First-principles data

W₂Se₇ in P3m1, #156 by r2SCAN+rVV10 → volume of the unit cell (Z = 2) 416.5 Å³
HfAgScTe₄ in Imma, #74 by DFT (r2SCAN) → unit cell volume 868.1 Å³, number of atoms in the cell 28
HgKNO₃Cl₂ in P6₃/mmc, #194 by DFT (PBEsol) → unit cell volume (Z = 2) 321.1 Å³, volume per atom 20.07 Å³
CdDyCsSe₃ in Cmcm, #63 by hybrid DFT (HSE06) → cell volume V (24 atoms) 775.2 Å³
Ag₂CuCoPb₄N₂ in I4/mmm, #139 by hybrid DFT (HSE06) → cell volume V 408.0 Å³, number of formula units Z 2, volume per atom 20.40 Å³
Pb₂CuLiCl₆ in R3, #146 by DFT (LDA) (remark: doubtful: it relaxed to a cell whose proportions differ from the given one's by over 8%) → cell volume V (hexagonal axes) 684.9 Å³, number of atoms in the cell 30, volume per atom 22.83 Å³
Cu₉MnNb₂ in P4/mmm, #123 by PET-OMat-S (machine-learned potential) (remark: not the ground state) → cell volume (Z = 1) 161.9 Å³
lithium metaborate (LiBO₂) in P2₁/c, #14 by DFT (r2SCAN) → conventional cell volume (Z = 4) 146.1 Å³